Simulation summary

Task: estimate the r2SCAN+rVV10 result for TcK6P4 (space group P6_3mc).
Answer: saturation magnetization 0.034 T and spin polarisation P(EF) 98 %

Task: estimate the r2SCAN with HSE06 band edges result for interstitial Mg (Mg_i) in MgNa6S4 (space group P6_3mc) (remark: further charges may be stable).
Answer: ZPL for capture of a valence-band hole (initial charge state 0) 3.22 eV, structural relaxation energy after a defect of charge 0 captures a hole 1.07 eV, mean energy of the phonons coupled to hole capture by a centre of charge 0 27 meV, S (Huang–Rhys, lower bound) for h⁺ capture at q = 0 39.6, classical energy barrier for hole capture by multiphonon emission at charge 0 1.09 eV and luminescence band maximum for radiative capture of a hole by the defect with charge 0 2.16 eV

Task: estimate the r2SCAN+rVV10 result for C10H10N2O2 (space group P2_1/c).
Answer: minimum hydrogen–oxygen bond distance d_min 1.00 Å, minimum carbon–hydrogen bond distance d_min 1.08 Å, minimum carbon–nitrogen bond distance d_min 1.33 Å and minimum carbon–oxygen bond distance d_min 1.36 Å

Q: What does r2SCAN with spin–orbit coupling give for CuZr2Ge4 (space group Cmcm) (remark: The undoped crystal's own electrons and holes change the coefficient by 10 μV/K or more up to 10²¹ per cm³ at 300 K, up to 10²¹ at 600 K and up to 10²¹ at 900 K, and the second set's often at heavier doping and lower temperature too. Those values hang on the overlap, and on giving electrons and holes the same relaxation time)?
A: The a-axis electrical conductivity per relaxation time σ/τ of the undoped material at 300 K is 310 ×10¹⁸ per Ω m s, the a-axis electrical conductivity per relaxation time σ/τ of the undoped material at 600 K is 300 ×10¹⁸ per Ω m s, the a-axis electrical conductivity per relaxation time σ/τ of the undoped material at 900 K is 290 ×10¹⁸ per Ω m s, the intrinsic b-axis conductivity per unit relaxation time (σb/τ) at T = 300 K is 100 ×10¹⁸ per Ω m s, the intrinsic b-axis conductivity per unit relaxation time (σb/τ) at T = 600 K is 92 ×10¹⁸ per Ω m s and the intrinsic b-axis conductivity per unit relaxation time (σb/τ) at T = 900 K is 85 ×10¹⁸ per Ω m s.